DFT results

r²SCAN+rVV10 predicts that Bi2In6Ag (P21/c) has an orbital-resolved DOS at EF for Ag 4d (eV⁻¹ per Ag atom) of 0.063, an orbital-resolved DOS at EF for In 5s (eV⁻¹ per In atom) of 0.14, an orbital-resolved DOS at EF for In 5p (eV⁻¹ per In atom) of 0.31, an orbital-resolved DOS at EF for Bi 6s (eV⁻¹ per Bi atom) of 0.049 and an orbital-resolved DOS at EF for Bi 6p (eV⁻¹ per Bi atom) of 0.51. r2SCAN predicts that a germanium dopant on an aluminum site (Ge(Al)) in AlAgSSe (I212121) (1 out of 8) has a ΔE_sub of 3.10 eV. HSE06, with r²SCAN's spin-orbit correction predicts that InSe3 (P1) has a calculated energy gap of the photodiode's absorbing layer of 1.39 eV. r2SCAN predicts that Al7ZnEu2 (P4mm) has a product of resistivity and electron mean free path along the least favourable axis of 61.2 ×10⁻¹⁶ Ω m² and a current spin polarisation P of -17 %. r2SCAN gives Mn2Si (P4/nmm) a net magnetic moment μ of 0.00 μB per atom. r2SCAN gives the (310) surface of ZnCa2O3 (Cmc21) a surface ionization energy of 4.02 eV. r²SCAN+rVV10 with HSE06 band edges predicts that an oxygen dopant on a nitrogen site (O(N)) in C10H10N2S6Zn (C2/c) (chemical potential limit: equilibrium with host decomposition phases) has a defect formation energy with EF halfway between the VBM and CBM of 1.93 eV. r2SCAN predicts that Rb3IO5 (Cmcm) has a hole effective mass along [001] of 7.6 m_e, a hole mass along the a-axis of 22 m_e and a hole effective mass along [010] of 29 m_e. r2SCAN gives GaLuO3 (P63cm) a phonon thermal conductivity κph in the direction where it is highest, from the Boltzmann equation with r2SCAN at 300 K of 17.03 W/(m·K). r²SCAN+rVV10 gives ThAgRbS3 (Cmcm) an energy above the convex hull of 0.0 meV per atom, a cohesive energy of the solid of 4.90 eV/atom, a mass density of 5.39 g cm⁻³ and a formation energy per atom including spin-orbit coupling of -1.634 eV/atom. HSE06 with spin–orbit coupling predicts that hole transport in Ti2GeO6 (Ibam) (remark: The holes are so heavy that they may hop rather than move in bands, which the calculation assumes) has a maximum S²σ/τ at 300 K of 11 ×10¹⁰ W/(m K² s), a maximum S²σ/τ at 600 K of 14 ×10¹⁰ W/(m K² s) and a maximum S²σ/τ at 900 K of 15 ×10¹⁰ W/(m K² s). PET-OMat-S (machine-learned potential) gives Pt4CrHf (Pmmm) (remark: not the ground state) a lowest ω_opt(Γ) (< 0 if imaginary) of 56.87 cm-1. r²SCAN+rVV10 gives Sn5TeSe4 (C2/m) an interband contribution to ε2 at 3 eV of 18 and an interband contribution to ε2 at 5 eV of 3.7. LDA gives YCuS2 (P3m1) a me* of 0.61 m_e. HSE06 predicts that ThCr2Si2-type Rh2SrAs2 (+3.6% strain applied along the [001] axis) has a calculated E_gap of 0.00 eV. r²SCAN+rVV10 predicts that TiLiK2As2 (Ibam) (at a temperature of 300 K) has a median heat-carrier speed in the least thermally conductive direction of 1.3 km/s and a median lifetime of the phonons responsible for heat conduction along the hardest heat-flow direction of 10 ps. r²SCAN with HSE06 band edges gives Ge vacancy in CaGeO3 perovskite (Pnma) (in the growth that favours it most) a defect formation energy with EF halfway between the VBM and CBM of 5.68 eV. r²SCAN+rVV10 gives Zn2Ba2Sb2O (P63/mmc) an E_form of -1.35 eV/atom. r2SCAN predicts that AgHgPS4 (Pc) has a Fröhlich coupling constant α for electrons of 1.18, an electron polaron binding energy of 24 meV, an electron polaron effective mass of 0.38 m_e, a Frohlich coupling strength for holes of 2.04, an E_bind of the hole polaron of 42 meV and a polaron-renormalised hole mass of 1.3 m_e. PBEsol predicts that Sr2AlInBi4 (P4/mmm) (1 + 1 superlattice) (remark: doubtful: the k-mesh, or the interpolation on it, may be too coarse) has a near-Fermi-level density of states (DOS, window half-width ≈ 0.4 eV) of 0.493 states/eV per atom. r²SCAN+rVV10 predicts that the (001) surface of InSbS3 (Pnma) (S termination above Sb) has a directionally averaged tensile surface stress of 0.3 N/m. r2SCAN gives MoNi2Ir (I-4m2) an interband contribution to ε2 at 0.5 eV of 50, an interband contribution to ε2 at 0.75 eV of 49, an interband contribution to ε2 at 1 eV of 50, an interband contribution to ε2 at 1.25 eV of 40, an interband contribution to ε2 at 1.5 eV of 42 and an interband contribution to ε2 at 2 eV of 37. r²SCAN+rVV10 with HSE06 band edges gives hydrogen at an interstitial site (H(i)) in Be2Te7Cl6 (Pnnm) (under the most favorable growth conditions for the defect) a defect formation energy with EF halfway between the VBM and CBM of 1.30 eV. r2SCAN gives V2Sc2Ge2C (I4/mmm) a product of resistivity and electron mean free path along the least favourable axis of 35.8 ×10⁻¹⁶ Ω m². r2SCAN gives the (10-10) surface of 6H-Ru2CeBa3O9 a surface energy γ of 1.22 J/m^2. PBE predicts that orthorhombic TaBiO4 has an E_form of -2.22 eV/atom. r²SCAN+U+rVV10 predicts that InNiRbBr6 (P312) has a VB effective density of states at 300 K of 5.5e+20 cm^-3, a ΔE to next VB (same spin) of 0.00 eV and an absolute VBM↑–VBM↓ separation of 0.18 eV. r2SCAN predicts that Na8Li(CN2)3(N3)3 (R3m) (remark: without LO-TO splitting) has a top zone-centre optical mode of 2114 cm-1. LDA predicts that Pt2KCs3H4 (P-4m2) has an E_form of -0.35 eV/atom. PET-MAD-S 1.6 (machine-learned potential) predicts that PbSn2SiO8 (Imm2) has a lowest ω_opt(Γ) (< 0 if imaginary) of 78.42 cm-1, an average lattice thermal conductivity at 300 K of 9.328 W/(m·K) and an average lattice thermal conductivity of the isotopically pure crystal at 300 K of 9.431 W/(m·K). r2SCAN gives Mg2Sc6CS (Fm-3m) a density of states at the Fermi level of 0.71 per eV per atom. r2SCAN predicts that MgNa2GeTe4 (I-42m) has a lowest ω_opt(Γ) (< 0 if imaginary) of 52.48 cm-1.